RbCaVS4 (space group P21/m) by r2SCAN+rVV10 => hull distance 4 meV per atom, cohesion energy 4.45 eV/atom, density 2.78 g/cc
RbCu₂TaTe₄ (space group Ama2) by r2SCAN+rVV10 => hull distance 0.0 meV per atom, cohesion energy 3.96 eV/atom, density 6.08 g/cc, formation energy per atom including spin-orbit coupling -0.523 eV/atom
K₂MgNp₃O₁₂ (space group C2/m) by r²SCAN => hull distance 76 meV per atom, cohesion energy 5.52 eV/atom, density 5.30 g/cc, formation energy per atom including spin-orbit coupling -2.761 eV/atom
C₁₆H₁₄BrNO₂S₂ (space group P1̄) by r2SCAN+rVV10 => hull distance 296 meV per atom, cohesion energy 4.87 eV/atom, density 1.64 g/cc
Mg₂Co₃CrS₈ (space group R3̄m) by r²SCAN => hull distance 74 meV per atom, cohesion energy 4.07 eV/atom, density 3.69 g/cc
Ba2MgV2Si4O14 (space group P1) by r2SCAN+U => hull distance 93 meV per atom, density 3.97 g/cc
BaBiAuSe₃ (space group P2₁/m) by r2SCAN+rVV10 => hull distance 78 meV per atom, cohesion energy 3.73 eV/atom, density 7.60 g/cc, formation energy per atom including spin-orbit coupling -0.890 eV/atom
Li2ScInS4 (space group P2/m) by r²SCAN => hull distance 38 meV per atom, cohesion energy 4.22 eV/atom, density 3.40 g/cc